barium strontium tin oxide (BaSr3Sn2O8) (Amm2) | HSE | mean interatomic distance between strontium and its 9 nearest neighbouring atoms: 2.781 angstrom